DFT results

CoZnO2 (Cm) was studied in MACE-MPA-0 (machine-learned potential), where its conventional cell volume (Z = 6) equals 297.6 Å³. LaMnHfO5 (P2_1/c) was studied in r2SCAN+U, where its conventional cell volume equals 393.0 Å³, its number of formula units Z equals 4 and its volume per atom equals 12.28 Å³. Within GGA-PBEsol, VMoZn6 (P4/mmm) is found to have a conventional cell volume (8 atoms) of 107.6 Å³. Within r2SCAN+rVV10, Ga7AlAs8 (F-43m) is found to have a conventional cell volume of 1442 Å³ and a number of atoms in the cell of 64. Pb2CdSe2Te (P3m1) was studied in DFT-LDA, where its conventional cell volume equals 161.3 Å³ and its number of formula units Z equals 1. Tl3SeCl (P3m1) was studied in r2SCAN+rVV10, where its conventional cell volume (Z = 1) equals 161.4 Å³ and its volume per atom equals 32.28 Å³. LuScGa2O6 (P-3m1) was studied in MACE-MPA-0 (machine-learned potential), where its conventional cell volume equals 117.4 Å³, its number of atoms in the cell equals 10 and its volume per atom equals 11.74 Å³. TiSi2 (Fm-3m) was studied in GGA-PBE, where its conventional cell volume (12 atoms) equals 210.4 Å³. Within SevenNet-l3i5 (machine-learned potential), Ti2Pd3NiGe3 (Amm2) is found to have a conventional cell volume of 277.7 Å³ and a number of atoms in the cell of 18. Ba2CaIn2Sb4 (C2/m) was studied in GGA-PBEsol, where its conventional cell volume (18 atoms) equals 584.3 Å³. Hf3VO8 (Immm) was studied in r2SCAN meta-GGA, where its conventional cell volume equals 285.1 Å³ and its number of atoms in the cell equals 24. Within GGA-PBE, AlIn3As4 (P-43m) is found to have a conventional cell volume of 223.1 Å³ and a number of formula units Z of 1.